Calculated properties

Formula, Symmetry, Method, Magnetic moment [μB/formula unit]
TlIn2Ga2O6(AsO4), R-3, r²SCAN+rVV10, 0.00